CsVCl2F [C2/m] by r²SCAN+rVV10 → unit cell volume (Z = 4) 482.8 Å³
cubic ZnCd3Te4 [No. 215] by PBEsol+D3(BJ) → unit cell volume 254.3 Å³, number of formula units Z 1
orthorhombic CsRbO2 [No. 44] by PBEsol → unit cell volume 188.3 Å³, number of atoms in the cell 8, volume per atom 23.53 Å³
cubic InGa2S4 [No. 227] by r2SCAN → unit cell volume (56 atoms) 1165 Å³
wurtzite AlN [P63mc] by AM05 → unit cell volume (4 atoms) 42.01 Å³
monoclinic Cu2In2Se3S [No. 5] by r²SCANh → unit cell volume 377.8 Å³, number of atoms in the cell 16
hexagonal YbZnSi [No. 194] by HSE06 → unit cell volume (Z = 2) 126.2 Å³, volume per atom 21.03 Å³
monoclinic LaYSnI2 [No. 10] by r2SCAN → unit cell volume 395.4 Å³, number of formula units Z 2
trigonal ZnPdCl6 [No. 163] by r²SCAN+rVV10 → unit cell volume (16 atoms) 358.7 Å³
Si7P8 [C2/m] by HSE06 → unit cell volume 1372 Å³, number of formula units Z 4
tetragonal Zr2SnGeO8 [No. 121] by PBE → unit cell volume 270.4 Å³, number of formula units Z 2
trigonal Hf2SnS4Se2 [No. 156] by r²SCAN+D3(BJ) → unit cell volume (9 atoms) 212.5 Å³, volume per atom 23.61 Å³
triclinic AlInGaSb3 [No. 1] by r2SCAN → unit cell volume 372.5 Å³, number of formula units Z 2
nadorite (PbSbO2Cl) by PBEsol → unit cell volume (Z = 4) 367.2 Å³
tetragonal Si24O48(O2) [No. 119] by r2SCAN → unit cell volume (148 atoms) 2701 Å³
ErTl [Pm-3m] by r2SCAN → unit cell volume 52.18 Å³, number of atoms in the cell 2
rhombohedral SrHfP2 [No. 166] by revPBE → unit cell volume (hexagonal axes, Z = 3) 278.4 Å³
orthorhombic TiSiO4 (titanium orthosilicate) [No. 31] by rigid-ion Morse (force field) → unit cell volume 112.5 Å³, number of atoms in the cell 12
Ag2Se2S [C2/m] by PBEsol → unit cell volume 450.6 Å³, number of formula units Z 4, volume per atom 22.53 Å³
trigonal LaHfSbO6 [No. 149] by SevenNet-0 (machine-learned potential) → unit cell volume (9 atoms) 131.9 Å³
SrMg4Ga2 [Cmmm] by r2SCAN → unit cell volume 332.2 Å³, number of formula units Z 2
hexagonal Ti2AgNiAl2 [No. 187] by PBEsol → unit cell volume 89.14 Å³, number of atoms in the cell 6
monoclinic LiN3 (lithium azide) [No. 12] by LDA → unit cell volume (8 atoms) 78.00 Å³, volume per atom 9.750 Å³
rhombohedral BaP2B2O7 [No. 166] by r2SCAN → unit cell volume (hexagonal axes) 435.6 Å³, number of atoms in the cell 36
monoclinic InNbO4 (indium orthoniobate) [No. 12] by PET-MAD-S 1.6 (machine-learned potential) → unit cell volume (Z = 4) 342.7 Å³, volume per atom 14.28 Å³
Sn3Pb4SeTe6 [C2/m] by PET-OMat-S (machine-learned potential) → unit cell volume (28 atoms) 943.2 Å³
triclinic Ra6Bi2O11 [No. 1] by r2SCAN → unit cell volume (Z = 1) 377.0 Å³
cubic Sr4Zn6F19 [No. 197] by r2SCAN → unit cell volume (58 atoms) 755.7 Å³
trigonal Ga2BAl3N6 [No. 157] by PET-MAD-S 1.6 (machine-learned potential) → unit cell volume (Z = 1) 118.0 Å³, volume per atom 9.830 Å³
hexagonal CoCu [No. 194] by MACE-MPA-0 (machine-learned potential) → unit cell volume (4 atoms) 45.91 Å³
monoclinic Co4AsP3S4 [No. 8] by PET-MAD-S 1.6 (machine-learned potential) → unit cell volume (Z = 2) 332.0 Å³
tetragonal Si3C2Ge [No. 119] by r2SCAN → unit cell volume (12 atoms) 164.8 Å³, volume per atom 13.73 Å³